Simulation summary

Q: What does r2SCAN meta-GGA give for Ti₈CN₇ (Fm-3m, cubic)?
A: The shear elastic modulus is 202 GPa, the Young's modulus E is 494 GPa, the transverse contraction ratio is 0.22, the crystal density is 5.36 g/cm³, the bulk modulus (K) is 293 GPa and the universal anisotropic index is 0.06.

Task: estimate the r2SCAN meta-GGA result for the Pd-Pt-Al compound Pd₂Pt₅Al (Pbam, orthorhombic).
Answer: principal component of the electric field gradient at the palladium site 1.37 ×10²¹ V/m², magnitude of CQ(Pd) 21.9 MHz, Pd NQR frequency ν_NQR (highest line) 6.20 MHz, principal component of the electric field gradient at the aluminum site -0.74 ×10²¹ V/m² and EFG asymmetry parameter η at the Al site 0.16

Q: What does r2SCAN+rVV10 give for Na2ZnI4 (Pnma)?
A: The shear elastic modulus is 6 GPa and the Young's modulus E is 17 GPa.

Q: What does AMSET without the carriers' screening of phonons (r2SCAN's bands fitted to HSE06's, with spin-orbit coupling) give for alpha-PbBiVO₅?
A: The POP share of the total electron scattering rate at 900 K (pure crystal) is 93 %, the best-to-worst-axis S²σ ratio at 900 K from AMSET, at the electron concentration that maximizes the best-axis S²σ is 2.2, the maximum n-type power factor along the best axis at 900 K (AMSET) is 1.3 μW/(cm K²), the AMSET n-type conductivity at 900 K for n = 10¹⁹ cm⁻³ is 0.00 S/cm and the electron drift mobility μ computed using AMSET at a carrier density of 10¹⁹ cm⁻³ and 900 K is 0.0 cm²/(V s).

Task: estimate the r2SCAN+rVV10 result for Pmc21 AlGaN2(100) [wurtzite (11-20)] on I41/amd HfSiO4(110).
Answer: W_sep 1.28 J m-2, shortest interatomic distance across the interface 1.79 Å and interface dipole -0.515 eV

Q: What does HSE06 hybrid DFT give for Ca on Ga's site next to Mg on Ga's site in wurtzite GaN (P63mc) (remark: the host may rearrange around Ca_Ga–Mg_Ga(+1))?
A: The (+/0) charge transition level above the VBM is 0.24 eV and the donor ionization energy (+/0) is 2.95 eV.

Q: What does r2SCAN+rVV10 shifted to the HSE06 gap give for potassium iron plutonium sulfide (KFePuS₃) (P2₁/m, monoclinic)?
A: The long-wavelength refractive index is 2.47, the ε∞ is 6.08, the n at 589 nm is 3.23, the Δn (long-wavelength limit) is 0.701, the optical birefringence at 589 nm is 1.789 and the direct absorption onset at α = 1 μm⁻¹ is 1.86 eV.

Q: What does r2SCAN with HSE06 band edges give for Zn-site Al in Zn₈TeSe₇ (F-43m, cubic) (16e site at (0.13, 0.13, 0.13), most favorable growth conditions for the defect) (remark: further charges may be stable)?
A: The defect formation enthalpy with the Fermi energy at midgap is -0.26 eV.

Q: What does DFT (PBEsol) give for Mg2CdZn2Te5 (I-4m2)?
A: The bulk elastic modulus is 42 GPa.

Q: What does r2SCAN+SOC give for p-type carriers in neodymium scandium oxide (Pnma, orthorhombic)?
A: The Seebeck coefficient α for a doping density of 1e+18/cm³ at 600 K is 800 μV/K, the Seebeck coefficient α for a doping density of 1e+19/cm³ at 600 K is 602 μV/K, the Seebeck coefficient α for a doping density of 1e+20/cm³ at 600 K is 405 μV/K and the Seebeck coefficient α for a doping density of 1e+21/cm³ at 600 K is 214 μV/K.

Q: What does DFT (PBEsol) give for Au2AgCu (P4/mmm)?
A: The Debye temperature (elastic) is 202.4 K.

Task: estimate the HSE06 hybrid DFT result for the (110) surface of Ag2Al2Se3S (C2) (ending in Ag over Se, from the bulk band edges).
Answer: surface IP 6.24 eV

Q: What does HSE06 hybrid DFT give for Hf₂SiGe (Pmn2₁, orthorhombic)?
A: The near-Fermi-level density of states (DOS, window half-width ≈ 0.4 eV) is 0.203 states/eV per atom and the largest normal-mode wavenumber at the simulation cell's Brillouin-zone center is 359.1 cm^-1.

Task: estimate the r2SCAN meta-GGA result for langasite-type La₃Zn₃Ge₂SbO₁₄ (remark: signs depend on the cell's orientation).
Answer: SHG coefficient d11 -2.69 pm/V

Q: What does r2SCAN+rVV10 with HSE06 band edges give for O on Bi's site in SrMg2Bi2 (P-3m1) (in the growth that favours it most)?
A: The E_form at the VBM (q = +1) is 2.19 eV, the E_form at the VBM (q = 0) is 2.81 eV and the E_form at the VBM (q = -1) is 3.84 eV.

Task: estimate the r2SCAN with HSE06 band edges result for C on N's site in InGa3N4 (P-43m).
Answer: emission linewidth at 300 K for hole capture by the -1 charge state 0.35 eV

Task: estimate the r2SCAN+rVV10 result for Mo₂TeSe₃ (P3m1, trigonal).
Answer: Mo c-axis RMS displacement at 298 K 0.068 Å, root-mean-square displacement of molybdenum perpendicular to the c axis at 298 K 0.070 Å, Te c-axis RMS displacement at 298 K 0.074 Å, root-mean-square displacement of tellurium perpendicular to the c axis at 298 K 0.075 Å, Se c-axis RMS displacement at 298 K 0.073 Å and root-mean-square displacement of selenium perpendicular to the c axis at 298 K 0.078 Å

Q: What does r2SCAN meta-GGA give for the (02-21) surface of Zr2IrAl3 (R-3m)?
A: The workfunction is 4.02 eV.

Task: estimate the DFT (PBEsol) result for the Co-Au-Cu-In compound CoAu₂CuIn (P3m1, trigonal).
Answer: volume per atom 17.0 Å³/atom

Task: estimate the optB88-vdW result for barium gallium tantalum oxide (Ba₂GaTaO₆) (Fm-3m, cubic) (remark: doubtful).
Answer: directional harmonic mean hole mass ⟨1/mh*⟩⁻¹ 1.325 mₑ

Task: estimate the r2SCAN meta-GGA result for the Nb-Ni-Al compound Nb₂NiAl₃ (P6₃/mmc, hexagonal).
Answer: volume per atom 14.8 Å³/atom

Task: estimate the r2SCAN meta-GGA result for the (102) surface of BaLa2ZnO5 (I4/mcm) (ending in La over O, from the bulk band edges).
Answer: surface IP 4.10 eV

Q: What does r2SCAN meta-GGA give for copper mercury indium sulfide (Cu₂HgIn₂S₅) (Cm, monoclinic)?
A: The partial DOS of Cu 3d states at EF per eV and Cu atom is 0.011, the partial DOS of Hg 5d states at EF per eV and Hg atom is 0.001, the partial DOS of In 5s states at EF per eV and In atom is 0.00, the partial DOS of In 5p states at EF per eV and In atom is 0.00 and the partial DOS of S 3p states at EF per eV and S atom is 0.004.

Q: What does r2SCAN+U shifted to the HSE06 gap give for In2VO5 (Pna21)?
A: The theoretical energy difference ΔE (absorption onset minus band gap) is 0.49 eV, the direct absorption onset at α = 10 μm⁻¹ is 2.82 eV, the α_direct at λ = 589 nm is 0.00 per μm and the maximum theoretical PV efficiency for a 0.5-micrometer-thick absorber (direct absorption only) is 8.0 %.